NiTaSi (F-43m)
functional: MACE-MPA-0 (machine-learned potential)
conventional cell volume (12 atoms): 178.9 Å³

Bi2Ga2Te3 (R-3m)
functional: DFT (LDA)
conventional cell volume (hexagonal axes): 582.5 Å³
number of atoms in the cell: 21